compound  symmetry  case  theory  result
monoclinic calcium metavanadate  C2/m, monoclinic  -  r2SCAN  constant-volume specific heat (Cv, 298 K) 0.687 J/(g K)
Ca₄AsNSe  I4mm  T = 300 K  r2SCAN  lattice thermal conductivity κ<sub>L</sub> of an individual 100 nm crystallite along the a axis 1.9 W m⁻¹ K⁻¹; lattice thermal conductivity along the b axis within a single 100 nm grain 1.9 W m⁻¹ K⁻¹; intragranular κ<sub>lat</sub> along the c axis (grain size 100 nm) 1.2 W m⁻¹ K⁻¹
monoclinic RbPb<sub>2</sub>BiO<sub>4</sub>  C2, monoclinic  -  r2SCAN  E_above_hull 33 meV/atom; energy of cohesion 3.83 eV atom⁻¹; crystal density 7.65 g/cm3; formation energy with SOC -1.220 eV atom⁻¹
TaNi2Ru  I4/mmm  -  r2SCAN  Ta 5d PDOS at E<sub>F</sub> (states/eV/Ta atom) 0.20; Ni 3d PDOS at E<sub>F</sub> (states/eV/Ni atom) 0.36; Ru 4d PDOS at E<sub>F</sub> (states/eV/Ru atom) 0.54